Computed values

DFT (r2SCAN) predicts that SrPdAsP [Amm2] has a total magnetic moment of 0.00 μB per formula unit.
r²SCAN+rVV10 gives K2PbUTe4 [P2/m] a total magnetic moment of 0.00 μB per formula unit.